{"formula": "tetragonal Ni3Mo2Al", "sg": "P4/mmm, tetragonal", "xc": "PBEsol+SOC", "calculated bandgap energy [eV]": 0.00}
{"formula": "rhombohedral RaNi3V2O8(OH)2", "sg": "R-3m, rhombohedral", "xc": "DFT-HSE06", "calculated bandgap energy [eV]": 3.90}